r2SCAN+rVV10 with HSE06 band edges gives P4/nmm SrHBr(001) on P4/nmm NaMgAs(001) a valence offset (film less substrate) of -2.88 eV and a conduction offset (film less substrate) of 0.14 eV.

r2SCAN+rVV10 with dielectric-dependent hybrid r2SCAN band edges predicts that chalcopyrite magnesium germanium phosphide (001) on top of zinc-blende beryllium telluride (100), fit 2 (remark: not checked against measurements) has a valence offset (film less substrate) of -0.70 eV and a conduction offset (film less substrate) of -1.16 eV.

r2SCAN+rVV10 with HSE06 band edges predicts that scheelite-type zirconium germanate (001) on top of monoclinic hafnium trisulfide (001) has a valence offset (film less substrate) of -2.10 eV and a conduction offset (film less substrate) of 1.78 eV.

r2SCAN+rVV10 gives I-42d CuAlTe2(001) on F-43m InAs(100), fit 2 (remark: not checked against measurements) a valence offset (film less substrate) of 0.59 eV and a conduction offset (film less substrate) of 2.12 eV.